DFT results

| crystal | space group | system | method | remark | result | experiment |
|---|---|---|---|---|---|---|
| CrRu6Ga5 | Cmmm | - | r2SCAN+SOC | - | MCA constant 0.17 MJ/m³; MCA energy 0.17 meV per magnetic atom; spin magnetization 0.07 T | - |
| As1 Bi1 Mn1 O5 | P-1 | - | r2SCAN+U | without LO-TO splitting | highest Γ-point phonon frequency 828 1/cm | - |
| monoclinic digallium triselenide | - | geometry: r2SCAN | QSGW | - | calculated minimum direct energy gap 2.88 eV | band gap 1.98 eV (β, 300 K, electrical) |
| ordered MgSn0.5Si0.5P2 | I-4 | (100) facet, 14.5 Å slab | r2SCAN+rVV10 | - | surface electron affinity 3.76 eV | - |
| Al2 Mg2 S5 | P-3m1 | Li at the Mg position, at the allowed chemical potentials that minimize its formation energy | r2SCAN+rVV10 with HSE06 band edges | - | energy of defect formation with the Fermi level at the gap centre 0.49 eV | - |
| ordered YOI0.75Br0.25 | Cm | - | HSE06+D3(BJ) | - | calculated bandgap 3.14 eV | - |
| Cu1 O6 Rh1 Te1 | C2/c | - | r2SCAN+U | - | μ_0M 0.23 T; Fermi-level spin polarization -100 % | - |
| Ca2PtSb | P21/m | - | r2SCAN+rVV10 | - | ħω_p (intraband, unscreened) 2.74 eV; lowest unscreened intraband plasma energy over electric-field directions 1.38 eV; energy of the lowest plasmon mode 12.13 eV; solar absorptance of an opaque sample 56 %; luminous transmittance of a 10 nm thick film 30 %; width of the hyperbolic frequency range 0.37 eV | - |
| C5 Cl2 La4 | C2/m | - | DFT-r2SCAN | - | Drude plasma frequency 2.71 eV; root-mean-square Fermi velocity 4.00 ×10⁵ m/s; product of electrical resistivity ρ and carrier mean free path λ 29.9 ×10⁻¹⁶ Ω m²; minimum plasma frequency 2.16 eV; Drude plasma energy (maximum over directions) 2.95 eV; best-axis ρλ 25.5 ×10⁻¹⁶ Ω m² | - |
| LiOsCl6 | C2/m | - | r2SCAN+rVV10 | - | formation energy relative to the convex hull 11 meV/atom; cohesive energy of the solid 3.29 eV atom⁻¹; density ρ 3.72 g cm⁻³; formation energy with SOC -1.028 eV atom⁻¹ | - |
| K2TiF6 | P63mc | - | DFT-r2SCAN | - | formation energy relative to the convex hull 11 meV/atom; cohesive energy of the solid 4.82 eV atom⁻¹; density ρ 2.98 g cm⁻³ | K2TiF6 (trigonal, P-3m1): density 3.012 g/cm³ |
| C10H14N8O2 | P-1 | - | r2SCAN+rVV10 | - | H–O nearest-neighbor distance 0.98 Å; H–N nearest-neighbor distance 1.01 Å; C–H nearest-neighbor distance 1.08 Å; C–N nearest-neighbor distance 1.31 Å | - |